First-principles data

- tetragonal Ba$_9$SrTi$_{10}$O$_{30}$ (No. 75): DFT (r2SCAN) ΔH$_f$ -3.4 eV per atom
- CuGaSe$_2$ (110) on a rhombohedral LaAlO$_3$ (11$\bar{2}$0) substrate, coincidence cell 2: r2SCAN+rVV10 with HSE06 band edges valence band discontinuity ΔE$_v$ (positive if higher in CuGaSe$_2$) 3.24 eV, conduction band discontinuity ΔE$_c$ (positive if higher in CuGaSe$_2$) -0.640 eV
- Mg2RhIn3 (P63/mmc): DFT (r2SCAN) unscreened free-electron (Drude) plasma energy 5.34 eV, minimum unscreened plasma energy over polarizations 5.21 eV, lowest-energy plasmon 12.48 eV, localized surface plasmon resonance quality factor −ε$_1$/ε$_2$ at 633 nm 0.15, solar absorptivity of the opaque material 34 %, daylight transmittance of a 10 nm film 17 %
- HfNb2CN2 (Immm): PET-OMat-S (machine-learned potential) frequency of the lowest Γ-point optical mode (negative values denote imaginary frequencies) 93.12 1/cm
- MnCoCd2 (P4/mmm): PET-OMat-S (machine-learned potential) (remark: without LO-TO splitting) highest-frequency Γ mode without LO–TO splitting 215 1/cm
- NbV2Ru3 (P4/mmm): DFT (r2SCAN) modulus of rigidity 96.7 GPa, Young's modulus 257 GPa, negative ratio of transverse to axial strain 0.33, crystal density 9.69 g/cm3, bulk modulus −V(∂P/∂V) 252 GPa, universal anisotropic index 0.15
- monoclinic Nb$_2$MoO$_6$ (No. 13): r2SCAN+U Nb phonon band center 229 1/cm, Mo phonon band center 211 1/cm, O phonon band center 439 1/cm
- monoclinic Ge(BF$_4$)$_2$ (No. 5): r2SCAN and r2SCAN+rVV10 refractive index for light polarized along the b axis 1.450, refractive index n for polarisation along θ = 30° from z, φ = 0° from x 1.501, refractive index n for polarisation along θ = 60° from z, φ = 180° from x 1.520